HSE run on CH3NH3SnBr3 (space group Pm) finished: computed band gap = 1.27 eV